First-principles data

At the r2SCANh level, HfV2O6 (Pbcn) (remark: the magnetic order is undecided) shows a total magnetic moment of 2.00 μB/formula unit.
At the DFT (PBEsol) level, La4Ni3 (I-43d, cubic) shows a magnetic moment of 0.00 μB per formula unit.
At the r2SCAN+rVV10 level, AsPSe3 (R3m, rhombohedral) shows a net magnetic moment of 0.00 μB/formula unit.
At the HSE06 hybrid DFT level, AcNbO4 (Cmc21, orthorhombic) shows a total magnetic moment of 0.00 μB/formula unit.